1. cubic In2O3, +3% biaxial strain in the (111) plane: PBEsol (remark: doubtful) total (electronic + ionic) dielectric constant 13
2. cesium magnesium beryllium fluoride (CsMgBeF5) [P1]: PBEsol total (electronic + ionic) dielectric constant 6
3. CdMgZnSSe2 [Cc], -0.75% uniaxial strain along [010]: PBEsol total (electronic + ionic) dielectric constant 9
4. Ba2Sr3CaTe6 [C2/m]: r2SCAN and r2SCAN+rVV10 total (electronic + ionic) dielectric constant 11
5. Ruddlesden-Popper K3Zn2F7: r2SCAN total (electronic + ionic) dielectric constant 7
6. yttrium silver gold selenide (Y2AgAuSe4) [P-6m2]: r2SCAN and r2SCAN+rVV10 (remark: has imaginary modes) total (electronic + ionic) dielectric constant 10
7. γ-Y2Si2O7 [P21/c]: r2SCAN total (electronic + ionic) dielectric constant 9
8. strontium bismuth tin oxide (SrBi2SnO6) [R3]: r2SCAN total (electronic + ionic) dielectric constant 37